Sc5Au4Zn (P4/mmm, #123) by DFT (r2SCAN) → states at the Fermi level 0.60 per eV per atom
YAl2Ge2 (P-3m1, #164) by DFT (r2SCAN) → states at the Fermi level 0.29 per eV per atom
Rh2ZnIn (Fm-3m, #225) by DFT (r2SCAN) → states at the Fermi level 0.32 per eV per atom
CePd3In2 (Pnma, #62) by DFT (r2SCAN) → states at the Fermi level 0.44 per eV per atom
ordered Mg0.5Zn0.5HfRh2 (R-3m, #166) by DFT (r2SCAN) → states at the Fermi level 0.17 per eV per atom
SrPtAl (P213, #198) by DFT (r2SCAN) → states at the Fermi level 0.41 per eV per atom
ZrVGa (Pnma, #62) by DFT (r2SCAN) → states at the Fermi level 0.49 per eV per atom
Zr2RhAu (Amm2, #38) by DFT (r2SCAN) → states at the Fermi level 0.66 per eV per atom
Au6AlGe (I4/mmm, #139) by DFT (r2SCAN) → states at the Fermi level 0.29 per eV per atom
CuAgSn (F-43m, #216) by DFT (r2SCAN) → states at the Fermi level 0.34 per eV per atom
ZnCr4Se8 (F-43m, #216) by DFT (r2SCAN) → states at the Fermi level 0.14 per eV per atom
Mn4FeNi15 (P4/mmm, #123) by DFT (r2SCAN) → states at the Fermi level 0.41 per eV per atom
La2NiCu3Ge4 (P-4m2) by DFT (r2SCAN) → states at the Fermi level 0.45 per eV per atom
TbCoSi (P4/nmm, #129) by DFT (r2SCAN) → states at the Fermi level 0.41 per eV per atom
LiSr2Ge3 (Pnnm, #58) by DFT (r2SCAN) → states at the Fermi level 0.18 per eV per atom
CaCuGe3 (C2/m, #12) by DFT (r2SCAN) → states at the Fermi level 0.26 per eV per atom
ordered Ta3W1.5Mo0.5 (P21/m, #11) by DFT (r2SCAN) → states at the Fermi level 0.88 per eV per atom
ScHfRuRh (P4mm, #99) by DFT (r2SCAN) → states at the Fermi level 0.28 per eV per atom
Sr6Pd2O (P21/c, #14) by DFT (r2SCAN) → states at the Fermi level 0.32 per eV per atom
BaIrPdIn2 (P4/nmm, #129) by DFT (r2SCAN) → states at the Fermi level 0.57 per eV per atom
Hf2ZrTaN (P4/mmm, #123) by DFT (r2SCAN) → states at the Fermi level 0.53 per eV per atom
InNb4S8 (P63/mmc, #194) by DFT (r2SCAN) → states at the Fermi level 0.30 per eV per atom
V5Mo4Zn (P4/mmm, #123) by DFT (r2SCAN) → states at the Fermi level 0.68 per eV per atom
Hf3Ni7P4 (C2/m, #12) by DFT (r2SCAN) → states at the Fermi level 0.40 per eV per atom